Calculations on a-HfO2-SiO2-ZrO2-Al2O3 (molar ratio 50.5:26.3:17.9:5.3) with r²SCAN+rVV10 (remark: a learned potential made the glass; this method failed its lab check; its conductivities tend to be low) yield a kAF (T = 300 K) of 0.724 W/mK and a thermal diffusivity a (T = 300 K) of 0.317 mm²/s.
Calculations on a-Sb57Se38Ga5 with r²SCAN+rVV10 (remark: a learned potential made the glass; this method failed its lab check; its conductivities tend to be low) yield a kAF (T = 300 K) of 0.158 W/mK and a thermal diffusivity a (T = 300 K) of 0.121 mm²/s.